Calculated properties

compound & symmetry & method & average QTAIM atomic volume of La [Å3] & average QTAIM atomic volume of Ag [Å3] & average QTAIM atomic volume of Al [Å3] \\
\hline
orthorhombic LaAg$_2$Al & Pnma, No. 62 & r²SCAN & 23.6 & 25.1 & 15.5 \\